Computed values

When InBN2 in P3m1 is calculated with PBEsol (remark: doubtful), the total (electronic + ionic) dielectric constant is 24.4.
We ran r2SCAN on Fe4CoNi3 in P4/mmm and found that its largest site-resolved magnetic moment is 2.99 μ_B, its saturation magnetic polarisation Js is 2.00 T, its magnitude of the spin polarization at the Fermi level is 68 % and its energy gain of the FM state over the most stable alternative spin configuration is 76 meV per magnetic atom.
We ran PBE on Sr2CuTaO6 in Fm-3m and found that its mass per unit volume is 6.78 g/cm^3, its formation energy with respect to competing phases is 76 meV/atom and its cohesive energy Ec is 5.70 eV atom⁻¹.
We ran PBE on NiNbF6 in R-3 and found that its net spin moment is 0.12 μB per atom.
When BaScGeH in P-6m2 is calculated with LDA, the E_f is -0.65 eV atom⁻¹.
We ran r2SCAN on LiGa2Te2Cl3 in Imm2 and found that its net spin moment is 0.00 μB per atom.
We ran PBEsol on delafossite cuprous aluminate in R-3m and found that its Voigt–Reuss–Hill shear modulus is 82.58 GPa, its aggregate Young's modulus Y (VRH) is 215.2 GPa, its elastic stiffness coefficient c11 is 301.6 GPa, its elastic stiffness coefficient c12 is 77.06 GPa, its elastic stiffness coefficient c13 is 94.54 GPa and its elastic stiffness coefficient c33 is 580.8 GPa.
When purple plague (AuAl2) (+2% biaxial strain in the (001) plane, other dimensions held) is calculated with r2SCAN, the ρ(300 K) is 6.6 μΩ cm. Measurements on unstrained AuAl2 (face-centred cubic, Fm-3m) find a resistivity of 7.9 μΩ cm.
When an atomically thin sheet of Hf3S5Se in R3 (3 layers) is calculated with PET-OMat-S+D3(BJ) (machine-learned potential), the cleaving energy is 0.43 J m⁻².
When cubic BAs in F-43m (+1.2% biaxial strain in the (110) plane) is calculated with GW (G0W0 from PBE), the theoretical min. direct gap is 3.850 eV. Experimentally, unstrained BAs (F-43m) has a smallest direct gap of 4.12 eV (298 K, ellipsometry).
When Sc2ZrH6 in I4/mmm is calculated with r2SCAN, the E_f is -0.72 eV atom⁻¹.
When CdO (cadmium oxide) in Fm-3m (at 6 GPa) is calculated with PBEsol (remark: doubtful), the electronic DOS in a window of about ±0.2 eV centered on the Fermi energy is 0.041 states/eV per atom.
When LiMgCd in I4mm is calculated with r2SCAN, the E_f is -0.18 eV atom⁻¹.
We ran r2SCAN+U on Li3Mn2(PO4)3 in P-1 and found that its mass per unit volume is 3.05 g/cm^3 and its formation energy with respect to competing phases is 27 meV/atom.
We ran PBEsol on Ir3Sn2S2 in R-3m and found that its elastic stiffness coefficient c33 is 235.0 GPa, its elastic stiffness coefficient c44 is 57.43 GPa, its isotropic Poisson ratio (VRH) is 0.289, its longitudinal sound velocity vl (polycrystalline) is 4.363 km/s, its polycrystalline transverse sound velocity is 2.375 km/s and its Debye temperature (elastic) is 302.2 K.
We ran PBEsol on ordered Mg0.75Zn0.25O in I4/mmm (+2.4% biaxial strain in the (001) plane) and found that its elastic stiffness coefficient c33 is 308.9 GPa, its elastic stiffness coefficient c44 is 126.8 GPa, its elastic strain energy is 8.622 meV/atom, its average in-plane stress (tensile positive) is 6.234 GPa, its isotropic Poisson ratio (VRH) is 0.221 and its longitudinal sound velocity vl (polycrystalline) is 7.991 km/s.